As2Ga4PSb [Cm] by GFN1-xTB (tight binding) → cell volume 396.2 Å³, number of formula units Z 2
AlCuGaLiSe4 [Aem2] by PET-OMAD-S (machine-learned potential) → cell volume (Z = 4) 701.5 Å³, volume per atom 21.92 Å³
TiPd8 [I4/mmm] by MACE-MPA-0 (machine-learned potential) → cell volume (18 atoms) 275.7 Å³
Be3CdTe4 [I-42m] by DFT-PBEsol → cell volume (Z = 2) 395.9 Å³
AlCoNiRh [Pmmm] by HISS (remark: doubtful) → cell volume 51.07 Å³, number of atoms in the cell 4
titanium trichloride [C2/m] by r2SCAN+rVV10 → cell volume (Z = 4) 379.5 Å³, volume per atom 23.72 Å³
lithium lanthanum tungstate [I-4] by SevenNet-0 (machine-learned potential) → cell volume (24 atoms) 334.9 Å³
AsBiHgSe [R3m] by DFT-PBEsol → cell volume (hexagonal axes, 12 atoms) 385.3 Å³